| Crystal | Theory | Remark | Result |
|---|---|---|---|
| 1L-MgCl$_2$/1L-HfS$_2$ | r2SCAN+rVV10 with HSE06 band edges | this method failed a lab check: barrier for holes | VBM of HfS$_2$ relative to MgCl$_2$ 2.31 eV |
| 1L-SnS/1L-SnS$_2$ | r2SCAN+rVV10 with HSE06 band edges | unreliable, as it has next to no gap; this method failed a lab check: barrier for holes | VBM of SnS$_2$ relative to SnS -2.02 eV |
| 1L-AlOCl/1L-Mo$_{0.5}$W$_{0.5}$S$_2$ | r2SCAN+rVV10 with HSE06 band edges | this method failed a lab check: barrier for holes | VBM of Mo$_{0.5}$W$_{0.5}$S$_2$ relative to AlOCl 2.83 eV |
| 1L-CdPSe$_3$/1L-SnS$_2$ | r2SCAN+rVV10 with HSE06 band edges | this method failed a lab check: barrier for holes | VBM of SnS$_2$ relative to CdPSe$_3$ -1.14 eV |
| 1L-ZrSSe/1L-Mo$_{0.75}$W$_{0.25}$Te$_2$ | r2SCAN+rVV10 with HSE06 band edges | unreliable, as it has next to no gap; this method failed a lab check: barrier for holes | VBM of Mo$_{0.75}$W$_{0.25}$Te$_2$ relative to ZrSSe 1.16 eV |
| 1L-PtS$_2$/1L-WSSe | r2SCAN+rVV10 with HSE06 band edges | this method failed a lab check: barrier for holes | VBM of WSSe relative to PtS$_2$ 1.594 eV |
| arsenene on WSi2N4 | r2SCAN+rVV10 with HSE06 band edges | this method failed a lab check: barrier for holes | VBM of WSi$_2$N$_4$ relative to arsenene -0.061 eV |